First-principles data

| Compound | Space group | Case | Theory | Remark | Result |
|---|---|---|---|---|---|
| InAl3N3Sb | P3m1, No. 156 | - | LDA | - | N(E) within ~0.2 eV of EF 0.145 states/eV per atom |
| C4H4Cl2HgN2O | P21/c, No. 14 | at 3 GPa | SCAN+rVV10 | doubtful | direction-averaged hole mass mh (harmonic mean) 6.873 m_0 |
| Ba6GaBiSb | P-6, No. 174 | - | TASK | - | N(E) within ~0.2 eV of EF 0.752 states/eV per atom |
| MgZr4Te8 | C2/m | - | r²SCAN+rVV10 | - | electronic density of states N(EF) with SO coupling 0.41 per eV per atom |
| Cs3SeO4H | P-43m, No. 215 | - | LDA | - | computed minimum vertical band gap 1.638 eV |
| Ge5C | P21, No. 4 | +3% uniaxial strain along [010] | r2SCAN | - | lowest zone-center optical phonon frequency (negative if imaginary) 63.43 1/cm |
| TlCrF4 | C2/c, No. 15 | - | r²SCAN+U | - | single-axis rms displacement u_rms (Tl, 0 K) 0.047 Å; single-axis rms displacement u_rms (Cr, 0 K) 0.039 Å; single-axis rms displacement u_rms (F, 0 K) 0.066 Å |
| Rh2CuSb | Fm-3m | - | r2SCAN | - | Curie point Tc 19 K; mean-field ordering temperature 22 K; Curie–Weiss θ 22 K; spin-wave bandwidth 160 meV |
| Y6Ir5Au | Cmmm | - | r2SCAN | - | electronic density of states at the Fermi level N(EF) 0.44 per eV per atom |
| P63mc BeO(10-10) on I4/mmm Ba3In2O6(001) | - | - | r²SCAN+rVV10 | - | ideal work of separation (W_sep) 1.60 J m⁻²; shortest distance across the interface 1.70 Å; interface dipole (ID) 2.61 eV |
| C6H4N2O10Zn | C2/c, No. 15 | - | r²SCAN+rVV10 | - | number of 2p electrons per nitrogen atom in filled states 1.9; nitrogen 2p band centre (filled states only, valence band top at zero) -7.74 eV; number of 1s electrons per hydrogen atom in filled states 0.3; hydrogen 1s band centre (filled states only, valence band top at zero) -7.40 eV |
| LaAg2O4 | I41/a | - | r2SCAN | - | splitting between the top valence band and the next same-spin band 0.98 eV |
| Tl3YBi2Se6 | C2/m, No. 12 | - | r²SCAN + SOC | - | r2SCAN gap with SOC 0.60 eV |
| HfZrO4 | I41/amd | (110) surface, 5.3 Å film | LDA | - | surface EA 2.25 eV |
| Y3Pt8Ag | R3m, No. 160 | - | r2SCAN | - | number of 4d electrons per yttrium atom in filled states 2.0; barycentre of the filled part of the Y 4d band referenced to the Fermi energy -3.17 eV; number of 5d electrons per platinum atom in filled states 9.0; barycentre of the filled part of the Pt 5d band referenced to the Fermi energy -3.49 eV; number of 4d electrons per silver atom in filled states 9.8; barycentre of the filled part of the Ag 4d band referenced to the Fermi energy -4.49 eV |
| film of Nb(100) (Im-3m) on TiN(100) (Fm-3m) | - | - | r²SCAN+rVV10 | - | ideal work of separation (W_sep) 2.74 J m⁻²; shortest distance across the interface 2.21 Å; work function difference (Nb minus TiN) 0.727 eV |